Computed values

| compound | space group | case | theory | remark | surface energy [J/m2] |
|---|---|---|---|---|---|
| (100)-oriented tetragonal Ba-Ga-Al compound BaGaAl surface | P4/nmm | t_film = 6.7 Å | PBEsol+D3(BJ) | doubtful: it includes the strain energy of another functional's geometry | 1.0 |
| orthorhombic CsFe2Te2 (cesium iron telluride) | Cmmm | (112) surface | r²SCAN | perhaps lowered by a distortion | 0.4 |
| (110)-oriented tetragonal Rh-Pd-Al compound Rh4PdAl5 surface | P4/mmm | t_film = 6.3 Å | SG4 | doubtful: it includes the strain energy of another functional's geometry | 2.1 |
| tetragonal MnFe2AuN (manganese iron gold nitride) | P4/mmm | (101) surface, outermost layer a half-occupied layer of MnFe, subsurface FeAuN | r²SCAN | - | 2.0 |
| cubic strontium indium oxide (SrIn2O4) | Fd-3m | (311) surface | r²SCAN | - | 1.1 |
| (0001)-oriented rhombohedral Sr3GeN3 surface | R-3 | - | r²SCAN | - | 0.7 |
| orthorhombic Sr2Pd5Sb3 (strontium palladium antimonide) | Ibam | (110) surface | r²SCAN | perhaps lowered by a distortion | 0.8 |
| (11-20)-oriented trigonal Mg-La-Ni-Ga compound MgLaNi2Ga2 surface | P-3m1 | t_film = 4.2 Å | r²SCAN | - | 1.2 |
| YAB (yttrium aluminium borate) | R32 | (11-23) surface | r²SCAN | - | 1.3 |
| tetragonal Hf4TiN5 (hafnium titanium nitride) | I4/m | (100) surface, t_film = 7.0 Å | HSE | doubtful: it includes the strain energy of another functional's geometry | 2.1 |
| (112)-oriented tetragonal Ba-Sn compound Ba5Sn3 surface | I4/mcm | - | r²SCAN | - | 0.5 |
| VMn2NiP2 | Pmc21 | (010) surface, ending in Mn over P | r²SCAN | - | 1.4 |
| MoCoP | Pnma | (001) surface, ending in Mo over P | r²SCAN | - | 2.5 |
| (001)-oriented monoclinic CdAg2SiSe3S surface | Cm | - | r²SCAN | - | 0.3 |
| LaMoN3 | Pna21 | (112) surface | r²SCAN | may be polar | 1.4 |
| TiNiSi-type LaPtSn | Pnma | (001) surface, ending in PtSn over La | r²SCAN | - | 1.2 |